With r²SCAN+rVV10 shifted to the HSE06 gap, we obtain for C16H24N6O22 in P-1, #2 a refractive index at long wavelengths of 1.69, an electronic permittivity of 2.87, a refractive index at 589 nm of 1.73, a birefringence at long wavelengths of 0.263, a birefringence at 589 nm of 0.293 and a Abbe number of 27. With r²SCAN+rVV10 shifted to the HSE06 gap, we obtain for Na3Sr3Bi2Sb in P-62m, #189 a refractive index at long wavelengths of 3.04, an electronic permittivity of 9.22, a refractive index at 589 nm of 4.02, a birefringence at long wavelengths of 0.013, a birefringence at 589 nm of 0.516 and an onset of direct absorption at 1 per μm of 1.29 eV.